compound & symmetry & functional & total spin magnetisation (μ₀M_spin) [T] \\
\hline
MnCu4Zn15 & P4/mmm, tetragonal & r²SCAN+SOC & 0.15 \\